First-principles data

- TaFePt2 [I4/mmm], (100) surface, 3.8 Å film: HISS theoretical electronic band gap 0.00 eV
- NaScCdH₆ [No. 174]: BLYP theoretical electronic band gap 2.25 eV
- Cr2MoSiO6 [P1]: hybrid DFT (HSE06) theoretical electronic band gap 2.18 eV
- NaOH [No. 14]: hybrid DFT (HSE06) theoretical electronic band gap 5.68 eV
- LiCuI2 [I-42d]: hybrid DFT (HSE06) theoretical electronic band gap 3.79 eV
- K2CuPdF6 [I4/mmm]: hybrid DFT (HSE06) theoretical electronic band gap 3.27 eV
- CCl₄ [No. 121]: HSE06+D3 theoretical electronic band gap 6.19 eV
- Ag₂ZrTe₃ [No. 12], start: r²SCAN: GW (G₀W₀@r²SCAN) theoretical electronic band gap 0.92 eV
- Rb₃Tl₂AgCl₆ [No. 12]: r²SCAN+rVV10 theoretical electronic band gap 3.74 eV
- NiSe [Fm-3m]: PBEsol+SOC theoretical electronic band gap 0.00 eV
- Ti3Ga [I4/mmm]: hybrid DFT (HSE06) theoretical electronic band gap 0.00 eV
- F [No. 12], at 1.5 GPa: DD-r²SCANH theoretical electronic band gap 11.06 eV
- La₄Co₃In₁₆ [No. 123]: DFT (r2SCAN) theoretical electronic band gap 0.00 eV
- Al7N3P3As [Imm2]: DFT (r2SCAN) theoretical electronic band gap 0.50 eV
- Cs₂TlVSe₄ [No. 121], at 0.5 GPa: DFT-PBEsol theoretical electronic band gap 1.44 eV
- Cs2H2Te [C2/c], +2% biaxial strain in the (010) plane, other dimensions held: hybrid DFT (HSE06) theoretical electronic band gap 3.44 eV
- GaAl2PBi2 [P3m1]: MS2 theoretical electronic band gap 0.00 eV
- CaBi₂O₆ [No. 162], +0.5% biaxial strain in the (10-10) plane: mBJ theoretical electronic band gap 2.62 eV
- Al₄BAs₃Sb₂ [No. 8]: hybrid DFT (HSE06) theoretical electronic band gap 1.25 eV
- ordered LaTa₀.₅Nb₀.₅O₄ [No. 5], +1.6% biaxial strain in the (100) plane, other dimensions held: hybrid DFT (HSE06) theoretical electronic band gap 5.47 eV
- Ba₃Sr₃S₂Se₄ [No. 5]: hybrid DFT (HSE06) theoretical electronic band gap 2.97 eV
- MoPt₁₂Al₃ [No. 123]: DFT (r2SCAN) theoretical electronic band gap 0.00 eV
- LiCu₃BeSi₂SeS₆ [No. 9]: hybrid DFT (HSE06) theoretical electronic band gap 1.86 eV
- Mg30ZnCoO32 [P4/mmm]: hybrid DFT (HSE06) theoretical electronic band gap 4.71 eV
- V₄Cr₂Ga₃N₃ [No. 15]: hybrid DFT (HSE06) theoretical electronic band gap 0.00 eV
- ordered CdSi₀.₅Ge₀.₅P₀.₅As₁.₅ [No. 1]: GW (G₀W₀@r²SCAN) theoretical electronic band gap 1.29 eV
- Mn₃Ge [No. 139], +1% biaxial strain in the (100) plane, other dimensions held: DFT-PBEsol (remark: not the ground state) theoretical electronic band gap 0.00 eV [measured: unstrained Mn3Ge (phase not stated): band gap 0 eV (a metal, no gap)]
- AuSe [No. 12]: hybrid DFT (HSE06) theoretical electronic band gap 0.98 eV [measured: band gap 0.6 eV (α, bulk)]
- Ba3Ti2O6 [I4/mmm]: r²SCAN+U theoretical electronic band gap 0.00 eV
- Cu₃Si₂GeP₆ [No. 5]: TASK theoretical electronic band gap 0.00 eV
- CsK2IBr4 [C2/c]: r²SCAN+rVV10 theoretical electronic band gap 1.74 eV
- Ba₂NiH₆ [No. 64]: hybrid DFT (HSE06) theoretical electronic band gap 2.69 eV